| crystal | space group | system | functional | remark | result |
|---|---|---|---|---|---|
| Ge3Sb4O12 | I-43d, cubic | - | r2SCAN | - | electron DOS mass mde 4.7 m_e; effective DOS Nc (T = 300 K) 2.5e+20 per cm³; CB1–CB2 separation 0.00 eV; hole effective mass 3.7 m_e; mh* (DOS) 5.1 m_e; 300 K effective density of valence-band states NV 2.9e+20 per cm³ |
| CaNiGa | Pnma, orthorhombic | - | r2SCAN | - | size of the Ni NMR quadrupolar coupling CQ 7.36 MHz; highest nuclear quadrupole resonance frequency of nickel 3.68 MHz; Vzz(Ga) 4.43 ×10²¹ V/m²; η of the EFG at Ga 0.51; size of the Ga NMR quadrupolar coupling CQ 18.3 MHz; highest nuclear quadrupole resonance frequency of gallium 9.54 MHz |
| ZnSb2Se | R3m, rhombohedral | - | LDA | - | average volume per atom 27 Å³/atom |
| LaSc3(BO3)4 | C2/c, monoclinic | at 600 K | r2SCAN | - | 50% thermal conductivity accumulation frequency 103 1/cm; 90% thermal conductivity accumulation frequency 392 1/cm |
| NdNiP2 | Pnma, orthorhombic | - | r2SCAN | - | E_f -1.1 eV atom⁻¹ |
| Dy5S7 | C2/m, monoclinic | (101) surface, S-terminated, with S, S and Dy beneath | r2SCAN | - | E_surf 0.7 J/m^2 |
| MnBr4 | P2/c, monoclinic | - | r2SCAN+U+rVV10 | - | site-resolved magnetic moment (Mn) 3.63 μB |
| Mg10PtBi4 | I4/m | - | r2SCAN+rVV10 | - | B/G 1.67; longitudinal speed of sound 3.79 km/s; sound velocity vT (shear mode) 2.19 km/s; Debye velocity 2.43 km/s; Debye temperature θD 243 K; minimum lattice thermal conductivity κ_min 0.51 W/mK |
| SrCu2Sb2O4Se2 | I4/mmm | - | r2SCAN+rVV10 | - | width of the photon-energy range with hyperbolic dispersion 0.41 eV; mean interband ε″ (800–2500 nm) 7.5 |
| ZnIr2S4 | Fd-3m, cubic | - | r2SCAN | - | K0 122 GPa |
| Bi3InO6 | R-3, rhombohedral | substitutional Pb on the Bi site | HSE06 | - | trap level Et − Ev (+/−) 1.06 eV; trap depth Ec − Et (+/−) 2.32 eV |
| PtNiGe2 | Pmc21, orthorhombic | - | r2SCAN+rVV10 | - | density of states within about 0.2 eV of the Fermi energy 0.281 states/eV per atom |
| MgCdS2 | P-4m2, tetragonal | (100) surface, MgS-terminated, with CdS beneath and, on the other side, CdS-terminated, with MgS beneath | r2SCAN | - | averaged surface energy E_surf 0.57 J/m^2; filled surface-state level above Ev 0.21 eV; tensile surface stress averaged over both faces and all in-plane directions 0.0 N/m |
| C15H16AgN3O3S | P-1, triclinic | - | r2SCAN+rVV10 | - | second-order elastic constant C11 18.9 GPa; second-order elastic constant C12 6.7 GPa; second-order elastic constant C13 17.5 GPa; second-order elastic constant C22 31.9 GPa; second-order elastic constant C23 9.5 GPa; second-order elastic constant C33 33.6 GPa |
| Sn3MoF9 | Cc, monoclinic | - | r2SCAN+U | - | average volume per atom 20 Å³/atom |
| Rb2AgNbS4 | Fddd | N on S's site | r2SCAN+rVV10 with HSE06 band edges | further charges may be stable | PL band width W(300 K) for electron capture by the 0 state 0.37 eV |
| C8H4Cl12CuN6 | P-1, triclinic | - | r2SCAN+rVV10 | - | N–H nearest-neighbor distance 1.02 angstrom; C–N nearest-neighbor distance 1.30 angstrom; C–C nearest-neighbor distance 1.55 angstrom; C–Cl nearest-neighbor distance 1.77 angstrom; Cu–N nearest-neighbor distance 1.93 angstrom |
| Ca2MgNi3As4 | P-4m2, tetragonal | - | r2SCAN | - | K0 91 GPa |
| YCrF6 | Fm-3m, cubic | - | r2SCAN+U | - | energy above the convex hull 47 meV per atom; crystal density 3.12 g cm⁻³ |
| CrFe4Ir4 | I4/mmm, tetragonal | - | MACE-MPA-0 (machine-learned potential) | - | second-order elastic constant C44 153.2 GPa; highest Gamma-point phonon wavenumber of the calculated cell 217.9 1/cm; Poisson's ratio (Voigt–Reuss–Hill average) 0.269; isotropic aggregate VP 4.891 km/s; transverse acoustic velocity vT in polycrystalline form 2.751 km/s; Debye temperature derived from elastic moduli 386.0 K |
| CeNi2B2C | I4/mmm | - | r2SCAN | - | g(EF) 0.68 per eV per atom |
| C7H6Cl3NO | P212121, orthorhombic | - | r2SCAN+rVV10 | - | C 2p electron count per atom (filled states) 2.7; C 2p-band center vs. VBM (occupied states) -4.97 eV; H 1s electron count per atom (filled states) 0.7; H 1s-band center vs. VBM (occupied states) -5.44 eV; O 2p electron count per atom (filled states) 4.6; O 2p-band center vs. VBM (occupied states) -3.50 eV |
| Ba2Mn5N5 | I4/m | - | r2SCAN | - | elastic shear modulus 30 GPa; Young's modulus 78 GPa |
| CuHg2BS4 | I-4, tetragonal | - | r2SCAN | - | net magnetization 0.0 μB/atom |